Calculated properties

NaCuScTe3 (P21/m) | r2SCAN+rVV10 | conventional cell volume (12 atoms) 326.8 Å³ | volume per atom 27.23 Å³
HfZr$_5$Au$_2$Ag (Fmm2) | r²SCAN | unit-cell volume 756.7 Å³ | number of formula units Z 4 | volume per atom 21.02 Å³
YPt$_3$Ge (P4mm) | r2SCAN+SOC | cell volume 92.72 Å³ | number of formula units Z 1
Sc$_4$AsS$_3$ (I4/mmm) | HSE12 | unit cell volume 290.3 Å³ | number of atoms in the cell 16
TiZr$_2$NbO$_8$ (Pmmm) | GGA-PBEsol (remark: doubtful) | unit-cell volume 142.4 Å³ | number of atoms in the cell 12
ScTiAs (P4/nmm) | r²SCAN | unit cell volume 107.1 Å³ | number of formula units Z 2 | volume per atom 17.85 Å³
YNi$_3$AlTl (Imma) | GGA-PBEsol | unit cell volume 381.5 Å³ | number of formula units Z 4
layered LiCoO2 (R-3m) | GGA-PBEsol | unit cell volume (hexagonal axes, 12 atoms) 94.70 Å³ | volume per atom 7.892 Å³
B2 MgY (Pm-3m) | r²SCAN | cell volume (Z = 1) 55.51 Å³
Rb$_2$ZnCl$_4$ (I4/mmm) | PET-MAD-S 1.6 (machine-learned potential) | unit cell volume 396.0 Å³ | number of formula units Z 2
Ca$_2$MnIr$_4$Si$_3$ (P-4m2) | r²SCAN | unit cell volume 169.3 Å³ | number of formula units Z 1 | volume per atom 16.93 Å³
trirutile-type Li$_2$MoF$_6$ | MACE-MPA-0 (machine-learned potential) | unit cell volume 215.3 Å³ | number of atoms in the cell 18 | volume per atom 11.96 Å³
CdGaSbS (R3m) | SevenNet-l3i5+D3(BJ) (machine-learned potential) | cell volume V (hexagonal axes) 321.1 Å³ | number of formula units Z 3
CoAg (R-3m) | EAM (force field) | unit cell volume (hexagonal axes) 85.78 Å³ | number of atoms in the cell 6 | volume per atom 14.30 Å³
barium tetragermanate-type BaSi$_4$O$_9$ (P321) | r²SCAN | unit cell volume 493.1 Å³ | number of formula units Z 3
PtNi$_2$ (P2$_1$/m) | MEAM (force field) | unit-cell volume 74.75 Å³ | number of formula units Z 2
HfZrC2 (R3m) | MACE-MPA-0 (machine-learned potential) | volume of the unit cell (hexagonal axes) 193.6 Å³ | number of formula units Z 3
CdZnSc$_4$O$_8$ (F-43m) | SevenNet-0 (machine-learned potential) | unit cell volume (56 atoms) 720.8 Å³ | volume per atom 12.87 Å³
Y$_5$Rh$_2$Cu (I4/mcm) | r²SCAN | volume of the conventional unit cell (Z = 4) 772.2 Å³
ScInAl$_2$N$_4$ (I-4) | DFT-LDA | unit cell volume 194.3 Å³ | number of atoms in the cell 16
C8H8INO (P21/c) | r2SCAN+rVV10 | unit-cell volume (76 atoms) 842.8 Å³
Sr$_6$IrRhC$_6$P$_4$N$_2$ (Pm) | GGA-PBEsol | cell volume V (20 atoms) 410.2 Å³
CuInSeS (P1) | B3LYP+SOC | cell volume V (Z = 4) 391.3 Å³
Ba$_2$Ga$_2$Sn$_3$ (C2/m) | r²SCAN | cell volume V (14 atoms) 436.0 Å³